r²SCAN with HSE06 band edges run on In(SeO3)(OH) (P-1), Zr on In's site, site 2i at 0.31 0.69 0.49 finished: transition level above valence band (+1/-1) = 4.03 eV, transition level below conduction band (+1/-1) = 1.14 eV